With PBEsol+DMFT at 600 K with a fixed double counting, we obtain for orthorhombic AsHTi₂ (space group Cmcm) a smaller of the magnetic-ion shares of the valence and conduction band edge states in DMFT, taken as 0 when no gap exists or a wide band sets it of 0.00 % and an electronic heat capacity coefficient by DMFT of 3.72 mJ/(mol K²).
Calculations on triclinic Bi₂O₈Pd₃Rh (space group P1̄) with DFT-r2SCAN yield a ΔE_hull of 0.0 meV/atom, a cohesive energy of the solid of 4.17 eV atom⁻¹, a total DOS at the Fermi energy of 0.26 per eV per atom, a bare electronic specific heat coefficient γ of 8.7 mJ/(mol K²), a ρ_calc of 9.06 g/cm^3 and a ΔHf (incl. SOC) of -0.893 eV atom⁻¹.
Calculations on CuSnGeTe3 (space group P21/m) with r²SCAN+rVV10 yield a ΔE_hull of 79 meV/atom, a cohesive energy of the solid of 3.28 eV atom⁻¹, a total DOS at the Fermi energy of 0.47 per eV per atom, a bare electronic specific heat coefficient γ of 6.72 mJ/(mol K²), a ρ_calc of 6.51 g/cm^3 and a ΔHf (incl. SOC) of -0.078 eV atom⁻¹.
With PBEsol+DMFT, we obtain for cubic CuO₃V (space group Im3̄) a γ of 26.785 mJ/(mol K²).
With r²SCAN+rVV10, we obtain for monoclinic GaHf₂Te₄ (space group C2/m) a ΔE_hull of 131 meV/atom, a cohesive energy of the solid of 4.50 eV atom⁻¹, a total DOS at the Fermi energy of 0.35 per eV per atom, a bare electronic specific heat coefficient γ of 5.74 mJ/(mol K²), a ρ_calc of 7.30 g/cm^3 and a ΔHf (incl. SOC) of -0.715 eV atom⁻¹.
Calculations on monoclinic S₃Se₅V₃Zr (space group Cm) with PBEsol+DMFT yield a γ of 53.12 mJ/(mol K²).
Calculations on tetragonal Pt₂Si with DFT-r2SCAN yield a vib. entropy (50 K) of 11.1 J/(mol K), a vib. entropy (100 K) of 33.9 J/(mol K), a vib. entropy (200 K) of 71.4 J/(mol K), a vib. entropy (298 K) of 97.5 J/(mol K), a vib. entropy (600 K) of 147.6 J/(mol K) and a vib. entropy (1000 K) of 185.1 J/(mol K).
Calculations on orthorhombic AuMgPd (space group Cmcm) with DFT-r2SCAN yield a ΔE_hull of 35 meV/atom, a cohesive energy of the solid of 3.64 eV atom⁻¹, a total DOS at the Fermi energy of 0.26 per eV per atom, a bare electronic specific heat coefficient γ of 1.83 mJ/(mol K²), a ρ_calc of 11.06 g/cm^3 and a ΔHf (incl. SOC) of -0.566 eV atom⁻¹.
Calculations on Ba2Au4InAl3 (space group P-4m2) with DFT-r2SCAN yield a ΔE_hull of 62 meV/atom, a cohesive energy of the solid of 3.73 eV atom⁻¹, a total DOS at the Fermi energy of 0.58 per eV per atom, a bare electronic specific heat coefficient γ of 13.6 mJ/(mol K²), a ρ_calc of 8.86 g/cm^3 and a ΔHf (incl. SOC) of -0.658 eV atom⁻¹.
Calculations on tetragonal Ga₃PPt₄Sr₂ (space group P4̄m2) with DFT-r2SCAN yield a ΔE_hull of 64 meV/atom, a cohesive energy of the solid of 4.75 eV atom⁻¹, a total DOS at the Fermi energy of 0.41 per eV per atom, a bare electronic specific heat coefficient γ of 9.6 mJ/(mol K²), a ρ_calc of 10.26 g/cm^3 and a ΔHf (incl. SOC) of -0.904 eV atom⁻¹.
Calculations on tetragonal ordered Sr₀.₅Ca₀.₅RuSi₀.₇₅Ge₀.₂₅ (space group I4mm) with PBEsol+DMFT yield a γ of 2.895 mJ/(mol K²).
With PBEsol+DMFT, we obtain for L12 Co₃Ti (+1.5% uniaxial strain along [111], other dimensions held) a γ of 23.420 mJ/(mol K²).
Calculations on non-crystalline GaGeSbTe (atomic ratio Ga:Ge:Sb:Te = 6:13:28:53) with r²SCAN+rVV10 (remark: a learned potential made the glass) yield a vibrational entropy at room temperature of 5.80 k_B per atom and a zero-point energy (ZPE) of 18.6 meV/atom.
With DFT-r2SCAN, we obtain for SrRhPtGe2 (space group I-4m2) a ΔE_hull of 52 meV/atom, a cohesive energy of the solid of 4.94 eV atom⁻¹, a total DOS at the Fermi energy of 0.69 per eV per atom, a bare electronic specific heat coefficient γ of 8.10 mJ/(mol K²), a ρ_calc of 9.14 g/cm^3 and a ΔHf (incl. SOC) of -0.792 eV atom⁻¹.
Calculations on tetragonal Pt₂SrTi₂ (space group I4/mmm) with DFT-r2SCAN yield a ΔE_hull of 25 meV/atom, a cohesive energy of the solid of 5.35 eV atom⁻¹, a total DOS at the Fermi energy of 0.63 per eV per atom, a bare electronic specific heat coefficient γ of 7.40 mJ/(mol K²), a ρ_calc of 9.10 g/cm^3 and a ΔHf (incl. SOC) of -0.841 eV atom⁻¹.
With PBEsol+DMFT, we obtain for NbAg4 (space group I4/m) (-2% biaxial strain in the (001) plane) a γ of 15.185 mJ/(mol K²).
Calculations on tetragonal Bi₂O₄Sr (space group I4₁) with DFT-r2SCAN yield a vib. entropy (50 K) of 32.9 J/(mol K), a vib. entropy (100 K) of 80.5 J/(mol K), a vib. entropy (200 K) of 156.8 J/(mol K), a vib. entropy (298 K) of 213.5 J/(mol K), a vib. entropy (600 K) of 326.2 J/(mol K) and a vib. entropy (1000 K) of 413.0 J/(mol K). In experiments on Bi2O4Sr (C2/m), the standard entropy is 206.1 J/(mol K) (298.15 K, low-temperature heat capacity).
With DFT-r2SCAN, we obtain for a-FeSiB (atomic ratio Fe:Si:B = 66:20:14) (remark: a learned potential made the glass) a vibrational entropy at room temperature of 2.95 k_B per atom and a zero-point energy (ZPE) of 49.6 meV/atom.
With PBEsol+DMFT, we obtain for orthorhombic Co₂CuPt₂ (space group Imm2) a γ of 82.60 mJ/(mol K²).
Calculations on monoclinic IrLa₈PtRh₂ (space group P2/m) with DFT-r2SCAN yield a ΔE_hull of 41 meV/atom, a cohesive energy of the solid of 5.26 eV atom⁻¹, a total DOS at the Fermi energy of 0.91 per eV per atom, a bare electronic specific heat coefficient γ of 25.8 mJ/(mol K²), a ρ_calc of 6.98 g/cm^3 and a ΔHf (incl. SOC) of -0.656 eV atom⁻¹.
Calculations on tetragonal BaPt₂S₃ (space group P4₁2₁2) with DFT-r2SCAN yield a CV,m at 50 K of 51.0 J/(mol K), a CV,m at 100 K of 85.8 J/(mol K), a CV,m at 200 K of 121.2 J/(mol K), a CV,m at 298 K of 135.0 J/(mol K), a CV,m at 600 K of 145.8 J/(mol K) and a CV,m at 1000 K of 148.2 J/(mol K).
With DFT-r2SCAN, we obtain for C₃GeTi₄ MAX phase a ΔE_hull of 0.0 meV/atom, a cohesive energy of the solid of 6.64 eV atom⁻¹, a total DOS at the Fermi energy of 0.30 per eV per atom, a bare electronic specific heat coefficient γ of 5.76 mJ/(mol K²) and a ρ_calc of 5.31 g/cm^3.
With DFT-r2SCAN, we obtain for Mg3N2 (space group R-3c) a vib. entropy (50 K) of 1.5 J/(mol K), a vib. entropy (100 K) of 10.0 J/(mol K), a vib. entropy (200 K) of 42.0 J/(mol K), a vib. entropy (298 K) of 75.0 J/(mol K), a vib. entropy (600 K) of 149.0 J/(mol K) and a vib. entropy (1000 K) of 209.5 J/(mol K). Measurements on Mg3N2 (cubic, Ia-3) find a standard entropy of 88 J/(mol K).
With DFT-r2SCAN, we obtain for tetragonal AlCoCuSe₄ (space group P4₁22) a vib. entropy (50 K) of 18.9 J/(mol K), a vib. entropy (100 K) of 69.3 J/(mol K), a vib. entropy (200 K) of 159.6 J/(mol K), a vib. entropy (298 K) of 221.9 J/(mol K), a vib. entropy (600 K) of 339.5 J/(mol K) and a vib. entropy (1000 K) of 427.7 J/(mol K).